Calculated properties

1. monolayer HfS2 on NiSi2(110): r2SCAN+rVV10 unrelaxed interfacial cleavage energy 0.344 J m⁻², out-of-plane spacing between the 2D layer and the electrode 3.14 Å, work function Φ of the contact 4.96 eV, vacuum level shift on adding the 2D layer 0.247 eV
2. TaC(100)/1L-HfSe2 junction: r2SCAN+rVV10 unrelaxed interfacial cleavage energy 0.960 J m⁻², out-of-plane spacing between the 2D layer and the electrode 2.837 Å, work function Φ of the contact 3.682 eV, vacuum level shift on adding the 2D layer 1.125 eV
3. Sn(101)/1L-ZrS3 junction: r2SCAN+rVV10 unrelaxed interfacial cleavage energy 0.348 J m⁻², out-of-plane spacing between the 2D layer and the electrode 3.15 Å, work function Φ of the contact 4.33 eV, vacuum level shift on adding the 2D layer 0.434 eV
4. NiAl(110)/1L-GaS junction: r2SCAN+rVV10 unrelaxed interfacial cleavage energy 0.269 J m⁻², out-of-plane spacing between the 2D layer and the electrode 3.64 Å, work function Φ of the contact 4.86 eV, vacuum level shift on adding the 2D layer -0.213 eV
5. NiTe2/1L-PtSe2 junction: r2SCAN+rVV10 unrelaxed interfacial cleavage energy 0.317 J m⁻², out-of-plane spacing between the 2D layer and the electrode 3.26 Å, work function Φ of the contact 4.67 eV, vacuum level shift on adding the 2D layer 0.154 eV
6. monolayer phosphorene on WSi2(110): r2SCAN+rVV10 unrelaxed interfacial cleavage energy 1.86 J m⁻², out-of-plane spacing between the 2D layer and the electrode 2.47 Å, work function Φ of the contact 4.27 eV, vacuum level shift on adding the 2D layer 0.275 eV
7. monolayer PdS2 on ZrTe2: r2SCAN+rVV10 unrelaxed interfacial cleavage energy 0.264 J m⁻², out-of-plane spacing between the 2D layer and the electrode 3.265 Å, work function Φ of the contact 5.028 eV, vacuum level shift on adding the 2D layer -0.023 eV
8. monolayer WSSe (S side down) on Ni(100): r2SCAN+rVV10 unrelaxed interfacial cleavage energy 1.521 J m⁻², out-of-plane spacing between the 2D layer and the electrode 2.013 Å, work function Φ of the contact 5.050 eV, vacuum level shift on adding the 2D layer -1.056 eV
9. Mo(110)/1L-Sb2Te3 junction: r2SCAN+rVV10 (remark: the sheet didn't stay whole) unrelaxed interfacial cleavage energy 2.09 J m⁻², out-of-plane spacing between the 2D layer and the electrode 2.41 Å, work function Φ of the contact 4.67 eV, vacuum level shift on adding the 2D layer -0.330 eV
10. Mo(100)/1L-Bi2Se3 junction: r2SCAN+rVV10 (remark: the sheet didn't stay whole) unrelaxed interfacial cleavage energy 5.02 J m⁻², out-of-plane spacing between the 2D layer and the electrode 1.66 Å, work function Φ of the contact 3.91 eV, vacuum level shift on adding the 2D layer 1.15 eV
11. monolayer MoSSe (Se side down) on Co(0001): r2SCAN+rVV10 unrelaxed interfacial cleavage energy 1.11 J m⁻², out-of-plane spacing between the 2D layer and the electrode 2.40 Å, work function Φ of the contact 5.13 eV, vacuum level shift on adding the 2D layer 0.0150 eV
12. graphite/1L-Sb2Te3 junction: r2SCAN+rVV10 unrelaxed interfacial cleavage energy 0.281 J m⁻², out-of-plane spacing between the 2D layer and the electrode 3.589 Å, work function Φ of the contact 4.336 eV, vacuum level shift on adding the 2D layer 0.290 eV
13. HfTe2/1L-WSSe (Se side down) junction: r2SCAN+rVV10 unrelaxed interfacial cleavage energy 0.265 J m⁻², out-of-plane spacing between the 2D layer and the electrode 3.62 Å, work function Φ of the contact 4.88 eV, vacuum level shift on adding the 2D layer 0.650 eV
14. monolayer MoS2 on Pb(100): r2SCAN+rVV10 unrelaxed interfacial cleavage energy 0.386 J m⁻², out-of-plane spacing between the 2D layer and the electrode 3.21 Å, work function Φ of the contact 3.97 eV, vacuum level shift on adding the 2D layer 0.590 eV
15. monolayer GaSe on Co(10-10): r2SCAN+rVV10 unrelaxed interfacial cleavage energy 0.815 J m⁻², out-of-plane spacing between the 2D layer and the electrode 2.26 Å, work function Φ of the contact 4.84 eV, vacuum level shift on adding the 2D layer -0.731 eV
16. TaS2/1L-antimonene junction: r2SCAN+rVV10 unrelaxed interfacial cleavage energy 0.313 J m⁻², out-of-plane spacing between the 2D layer and the electrode 3.257 Å, work function Φ of the contact 6.107 eV, vacuum level shift on adding the 2D layer -1.005 eV
17. monolayer PtSe2 on Ga(010): r2SCAN+rVV10 unrelaxed interfacial cleavage energy 0.878 J m⁻², out-of-plane spacing between the 2D layer and the electrode 2.38 Å, work function Φ of the contact 4.87 eV, vacuum level shift on adding the 2D layer -0.0196 eV
18. Ru(0001)/1L-BiOBr junction: r2SCAN+rVV10 unrelaxed interfacial cleavage energy 0.610 J m⁻², out-of-plane spacing between the 2D layer and the electrode 2.58 Å, work function Φ of the contact 5.13 eV, vacuum level shift on adding the 2D layer -0.795 eV
19. RuAl(110)/1L-α-In2Se3 (octahedral In down) junction: r2SCAN+rVV10 (remark: the sheet didn't stay whole) unrelaxed interfacial cleavage energy 2.94 J m⁻², out-of-plane spacing between the 2D layer and the electrode 2.05 Å, work function Φ of the contact 4.83 eV, vacuum level shift on adding the 2D layer -0.683 eV
20. Rh(110)/1L-h-BN junction: r2SCAN+rVV10 unrelaxed interfacial cleavage energy 0.949 J m⁻², out-of-plane spacing between the 2D layer and the electrode 2.442 Å, work function Φ of the contact 4.499 eV
21. monolayer h-BN on Mo(110): r2SCAN+rVV10 unrelaxed interfacial cleavage energy 1.658 J m⁻², out-of-plane spacing between the 2D layer and the electrode 2.522 Å, work function Φ of the contact 4.720 eV, vacuum level shift on adding the 2D layer -1.119 eV
22. monolayer BiOBr on TiS2: r2SCAN+rVV10 unrelaxed interfacial cleavage energy 0.220 J m⁻², out-of-plane spacing between the 2D layer and the electrode 3.316 Å, work function Φ of the contact 5.973 eV, vacuum level shift on adding the 2D layer -0.116 eV
23. monolayer PtTe2 on Bi(0001): r2SCAN+rVV10 unrelaxed interfacial cleavage energy 0.359 J m⁻², out-of-plane spacing between the 2D layer and the electrode 3.104 Å, work function Φ of the contact 4.164 eV, vacuum level shift on adding the 2D layer 0.169 eV
24. TaSe2/1L-WSe2 junction: r2SCAN+rVV10 unrelaxed interfacial cleavage energy 0.306 J m⁻², out-of-plane spacing between the 2D layer and the electrode 3.44 Å, work function Φ of the contact 5.62 eV, vacuum level shift on adding the 2D layer -0.316 eV
25. monolayer MoSi2N4 on Ru(0001): r2SCAN+rVV10 unrelaxed interfacial cleavage energy 0.503 J m⁻², out-of-plane spacing between the 2D layer and the electrode 3.096 Å, work function Φ of the contact 4.998 eV, vacuum level shift on adding the 2D layer -1.183 eV
26. PdTe2/1L-WSSe (S side down) junction: r2SCAN+rVV10 unrelaxed interfacial cleavage energy 0.283 J m⁻², out-of-plane spacing between the 2D layer and the electrode 3.436 Å, work function Φ of the contact 4.796 eV, vacuum level shift on adding the 2D layer -0.683 eV
27. Cu(111)/1L-WS2 junction: r2SCAN+rVV10 unrelaxed interfacial cleavage energy 0.857 J m⁻², out-of-plane spacing between the 2D layer and the electrode 2.39 Å, work function Φ of the contact 4.93 eV, vacuum level shift on adding the 2D layer -0.533 eV
28. Pt(111)/1L-MoSe2 junction: r2SCAN+rVV10 unrelaxed interfacial cleavage energy 1.052 J m⁻², out-of-plane spacing between the 2D layer and the electrode 2.55 Å, work function Φ of the contact 5.858 eV, vacuum level shift on adding the 2D layer -1.039 eV
29. Cd(0001)/1L-MoSi2N4 junction: r2SCAN+rVV10 unrelaxed interfacial cleavage energy 0.399 J m⁻², out-of-plane spacing between the 2D layer and the electrode 3.315 Å, work function Φ of the contact 3.920 eV, vacuum level shift on adding the 2D layer -0.373 eV
30. PdTe2/1L-MoS2 junction: r2SCAN+rVV10 unrelaxed interfacial cleavage energy 0.289 J m⁻², out-of-plane spacing between the 2D layer and the electrode 3.409 Å, work function Φ of the contact 4.797 eV, vacuum level shift on adding the 2D layer 0.097 eV